Calculated properties

Crystal	Symmetry	System	Functional	Remark	Result
monoclinic CuMg2O3	C2/m	-	r2SCAN	-	average second-order on-site IFC of Cu atoms 191 N/m; average second-order on-site IFC of Mg atoms 182 N/m; average second-order on-site IFC of O atoms 183 N/m
cubic Pd3Sb	Pm-3m	at the lattice parameters of Ni3Sb	MS-PBEl	-	N(E) within ~0.2 eV of E_F 0.516 states/eV per atom; average electron speed at the Fermi level 4.882 10⁵ m/s
monoclinic NiGa2TeO6	C2/c	-	r2SCAN+U	-	principal component of the electric field gradient at the nickel site 3.88 ×10²¹ V/m²; EFG asymmetry (Ni) 0.03; Ni quadrupolar coupling constant C_Q (absolute value) 15.2 MHz; Ni NQR frequency ν_NQR (highest line) 7.59 MHz; principal component of the electric field gradient at the gallium site 4.48 ×10²¹ V/m²; EFG asymmetry (Ga) 0.72
tetragonal Hf2Pt2InBi	I-42d	-	r2SCAN	-	rms displacement of Hf along c at 298 K 0.065 angstrom; rms displacement of Hf perpendicular to c at 298 K 0.065 angstrom; rms displacement of Pt along c at 298 K 0.067 angstrom; rms displacement of Pt perpendicular to c at 298 K 0.067 angstrom; rms displacement of In along c at 298 K 0.070 angstrom; rms displacement of In perpendicular to c at 298 K 0.072 angstrom
orthorhombic Ba2LaGaS5	Cmc2_1	-	r2SCAN+rVV10	-	volume per atom 27.2 A^3/atom
monoclinic Cs2Li2CdF6	C2/m	-	r2SCAN	-	average electron effective mass 0.59 m_0
Sr2ZnBiP	P21/m	O on P's site, in the growth that favours it most	r2SCAN+rVV10 with HSE06 band edges	-	formation energy with the Fermi level at midgap 1.64 eV
Zr substituting for Ti at the TiSi(111)/Si(001) interface	-	at a coverage of 1.12 × 10¹⁴ atoms cm⁻²	HSE06	an idealized interface; the same calculation in r2SCAN failed its lab check	segregation energy from bulk TiSi -0.43 eV; dopant-induced shift of the electron Schottky barrier -0.01 eV